PBEsol run on BaAg2SnS4 (space group I222), -2.4% uniaxial strain along [010] finished: lowest zone-centre optic mode frequency (negative when imaginary) = 44.22 cm^-1
r²SCAN+rVV10 run on KMnThS3 (space group Cmcm) finished: Mn magnetic moment = 3.65 Bohr magnetons, Th magnetic moment = -0.06 Bohr magnetons
r2SCAN run on FePSe (space group #14) finished: rms atomic displacement of iron per Cartesian direction at 298 K = 0.051 Å, rms atomic displacement of phosphorus per Cartesian direction at 298 K = 0.061 Å, rms atomic displacement of selenium per Cartesian direction at 298 K = 0.055 Å
r²SCAN+U run on BaCaMn₂O₅ (space group #123), at a temperature of 300 K finished: lattice thermal conductivity κL in the a direction = 11 W/mK, lattice thermal conductivity κl in the b direction = 11 W/mK, κ_lat (c axis) = 5.1 W/mK